r2SCAN+SOC predicts that free holes in Sr3GeO5 [P4/ncc] has a Seebeck coefficient (1e+18 cm⁻³ doping, 900 K) of 874 μV/K, a Seebeck coefficient (1e+19 cm⁻³ doping, 900 K) of 676 μV/K, a Seebeck coefficient (1e+20 cm⁻³ doping, 900 K) of 478 μV/K and a Seebeck coefficient (1e+21 cm⁻³ doping, 900 K) of 278 μV/K.

r²SCAN gives LaCu2P2 [P-3m1] a volume per atom of 18.4 Å^3/atom.

r²SCAN gives the LaPb3/germanium (111) contact an interfacial energy of 0.10 J/m².

r²SCAN gives a vacancy–germanium defect pair (V_N–Ge_Al) in 2H-AlN (remark: Ge_Al–v_N(+4) may not be converged; at or just beyond a band edge in HSE06) a (4+/3+) defect level above the top of the valence band of -0.79 eV.

r²SCAN gives Y2AgBiO6 [R3] an elastic stiffness constant C11 of 191 GPa, an elastic stiffness constant C12 of 112 GPa, an elastic stiffness constant C13 of 61.3 GPa, an elastic stiffness constant C33 of 110 GPa, an elastic stiffness constant C44 of 37.7 GPa and an elastic stiffness constant C14 of -1.2 GPa.

r2SCAN+rVV10 predicts that GaAlSb2 [I-42d] has a crystal density of 4.90 g/cc, a formation energy with respect to competing phases of 3 meV/atom and a cohesive energy of 3.31 eV/atom.

r2SCAN with HSE06 band edges predicts that a lanthanum self-interstitial (La_i) in La2Zn2O5 [Pnma] (growth conditions giving the lowest defect formation energy) (remark: further charges may be stable) has a formation energy ΔE_f with the Fermi level at the center of the bandgap of 4.31 eV.

rigid-ion Morse (force field) gives ordered SrZr0.5Ti0.5O3 [C2/m] (biaxial ε_∥ = +0.8%, (001) plane) a strain energy E_s of 1.578 meV/atom and a ⟨σ_∥⟩ (tension positive) of 2.414 GPa.

r²SCAN predicts that Y2Ni2Ir5 [R-3m] (remark: metallic, and in good metals electrons carry most of the heat) has a bulk modulus divided by modulus of rigidity of 2.63, a longitudinal sound velocity v_L of 4.85 km/s, a sound velocity v_T (shear mode) of 2.44 km/s, an average sound velocity of 2.73 km/s, a θ_D of 320 K and a lower limit of lattice thermal conductivity of 0.84 W m⁻¹ K⁻¹.

r2SCAN+rVV10 gives K2CuVTe4 [Fddd] a Te 5s electron count per atom (filled states) of 1.8, a barycentre of the filled part of the Te 5s band referenced to the valence band edge E_v of -10.69 eV, a Te 5p electron count per atom (filled states) of 4.7 and a barycentre of the filled part of the Te 5p band referenced to the valence band edge E_v of -2.18 eV.

r2SCAN+rVV10 gives ordered Mg0.25Zn0.75Te [I-42m] (calculated at 300 K) a median heat-carrier MFP of 400 nm, a median group speed of heat-conducting phonon modes of 2.0 km/s and a median heat-carrier lifetime of 210 ps.

HSE gives ZnMnS2 [Pmc21] a maximum local magnetic moment of 4.29 μB, a J_s of 0.00 T and an energetic preference for ferromagnetism over the lowest-lying alternative ordering of -66 meV per magnetic atom.

r2SCAN+rVV10 gives NaSn2IBr4 [C2/m] an average Na Bader charge of 0.87 e, an average Sn Bader charge of 1.16 e, an average I Bader charge of -0.54 e and an average Br Bader charge of -0.66 e.

r²SCAN gives Y6CoRh2 [P21/c] a Drude plasma energy ħΩ_p of 1.79 eV, a square root of the mean-square Fermi velocity of 2.01 ×10⁵ m/s, a product of electrical resistivity ρ and carrier mean free path λ of 34.4 ×10⁻¹⁶ Ω m², a lowest plasma frequency ω_p of 1.63 eV, a largest intraband plasma frequency of 1.98 eV and a figure of merit ρλ along the optimal transport axis of 29.4 ×10⁻¹⁶ Ω m².

r²SCAN predicts that Mn2PtAu6 [C2/m] has a DOS at E_F with SOC of 0.30 per eV per atom.

r2SCAN+SOC predicts that FeNi5Pd6 [P2/m] has a magnetization due to electron spin of 0.71 T.

r²SCAN gives LaNiCuZn2 [Imm2] an imaginary part of the interband dielectric function at 0.5 eV of 102, an imaginary part of the interband dielectric function at 0.75 eV of 85, an imaginary part of the interband dielectric function at 1 eV of 50, an imaginary part of the interband dielectric function at 1.25 eV of 26, an imaginary part of the interband dielectric function at 1.5 eV of 21 and an imaginary part of the interband dielectric function at 2 eV of 16.

r2SCAN+U predicts that CuAt2O6 [P21] has a ΔE_hull of 0.0 meV/atom, a crystal density of 7.66 g/cc and a formation enthalpy with spin-orbit coupling of -0.412 eV/atom.

r2SCAN+rVV10 gives C3H9Cl3GaOP [Cc] a ΔE_hull of 0.0 meV/atom, a cohesive energy of 3.90 eV/atom and a crystal density of 1.86 g/cc.

r2SCAN+rVV10 predicts that a (1 0 1)-oriented Mg2ZnTe3 surface [Cc] (Mg2ZnTe3-terminated, with Mg2ZnTe3 beneath, from the bulk band edges) has a VBM depth below vacuum of 5.86 eV.

r2SCAN+rVV10 gives TeCl4 [C2/c] a minimum tellurium–chlorine bond distance d_min of 2.34 Å.

r²SCAN predicts that AgPd3S4 [P42/m] has an imaginary part of the interband dielectric function at 3 eV of 14 and an imaginary part of the interband dielectric function at 5 eV of 7.5.

r²SCAN predicts that Zr5Co2Rh [I4/mcm] has a V_zz at the Co nucleus of 4.90 ×10²¹ V/m², a quadrupole asymmetry parameter for cobalt of 0.03, an unsigned quadrupole coupling constant (QCC) of Co of 49.8 MHz, a highest nuclear quadrupole resonance frequency of cobalt of 10.7 MHz, a V_zz at the Rh nucleus of -2.92 ×10²¹ V/m² and a quadrupole asymmetry parameter for rhodium of 0.00.

r2SCAN+rVV10 predicts that Sc6SnSb5 [C2/m] has an elastic stiffness constant C44 of 53.3 GPa, an elastic stiffness constant C55 of 52.7 GPa, an elastic stiffness constant C66 of 36.6 GPa, an elastic stiffness constant C15 of -23.3 GPa, an elastic stiffness constant C25 of 23.5 GPa and an elastic stiffness constant C35 of -0.6 GPa.

r²SCAN gives Ca2CrO4(IO3)2·H2O [P21/c] a ΔE_hull of 3 meV/atom, a cohesive energy of 4.13 eV/atom, a crystal density of 3.82 g/cc and a formation enthalpy with spin-orbit coupling of -1.568 eV/atom.

r2SCAN+rVV10 with HSE06 band edges predicts that Cmcm SnSe(010) on Fm-3m K2Te(111) has a valence band step from the substrate to the film of 0.79 eV and a conduction band step from the substrate to the film of -1.51 eV.

r²SCAN predicts that SrPd4SbP2 [P4/mmm] has an imaginary part of the interband dielectric function at 0.5 eV of 48, an imaginary part of the interband dielectric function at 0.75 eV of 27, an imaginary part of the interband dielectric function at 1 eV of 22, an imaginary part of the interband dielectric function at 1.25 eV of 15, an imaginary part of the interband dielectric function at 1.5 eV of 11 and an imaginary part of the interband dielectric function at 2 eV of 7.7.

HSE gives Zr4Si2CN [P-3m1] (biaxial ε_∥ = -2.25%, (0001) plane) a lowest zone-center optical phonon frequency (negative if imaginary) of 88.49 cm^-1.

r²SCAN gives MnIn5 [I4/mcm] a total magnetic moment per atom of 0.00 μ_B/atom.

r²SCAN predicts that SrAg4As2 [R-3m] has a N(E_F) of 0.080 per eV per atom.

r²SCAN predicts that ordered Mg0.4Cd0.6Te0.2S0.8 [P21] has a rigidity modulus of 17 GPa and a Young's modulus of elasticity of 47 GPa.

r²SCAN predicts that Zr4In2CN [P-3m1] has an average interband dielectric loss factor ε″ over the 800–2500 nm band of 28.